With r2SCAN with HSE06 band edges, we obtain for a vacant oxygen site in BaNb2O6 (barium metaniobate) (#20) (on the 8c site with fractional coordinates (-0.0, 0.16, 0.61)) (remark: further charges may be stable; The perfect crystal gains by a distortion that a defect or a carrier set off in another calculation, so it is probably unstable at 0 K, and these numbers are for the undistorted form) a ZPL position for hole capture by a center of charge +1 of 3.96 eV, a lattice relaxation energy for hole capture by the +1 charge state of 1.01 eV, a mean phonon energy Eph for capture of a hole by the +1 charge state of 70 meV, a Huang–Rhys factor (lower bound) for hole capture in the +1 charge state of 14.4, a classical activation energy for non-radiative capture of a hole by the defect with charge +1 of 2.17 eV and a PL peak position for radiative hole capture by the +1 charge state of 2.95 eV.
With PET-OMAD-S (machine-learned potential), we obtain for SrAgZn (Imm2) a VRH shear modulus G of 13.64 GPa, a Young's modulus (Voigt–Reuss–Hill average) of 36.90 GPa, a Poisson's ratio (Voigt–Reuss–Hill average) of 0.352, a longitudinal wave velocity of the polycrystalline aggregate of 3.129 km s⁻¹, a S-wave velocity of the polycrystalline material of 1.495 km s⁻¹ and a Debye temperature from elastic constants of 174.4 K.
Calculations on C6N6O3 (#176) (P = 1 GPa) with r2SCAN+D3(BJ) yield a lowest optical-branch frequency at the BZ center (negative for an imaginary mode) of 74.35 cm-1.
Calculations on In8ZnMg5 (#82) with DFT (r2SCAN) yield a free-carrier plasma frequency of 5.44 eV, a √⟨v_F²⟩ of 8.13 ×10⁵ m/s, a bulk resistivity × electron mean free path of 14.7 ×10⁻¹⁶ Ω m², a smallest principal plasma frequency of 4.29 eV, a ħω_p (max) of 5.93 eV and a ρ × λ (best axis) of 12.6 ×10⁻¹⁶ Ω m².